{"compound": "α-Bi2O3", "space_group": "P21/c", "system": "element: O, site: O2", "method": "BSE on r2SCAN", "E_CBM − E_peak for the first O K-edge XANES peak (BSE) [eV]": -0.3, "O K-edge linear dichroism [Mb]": 1.74}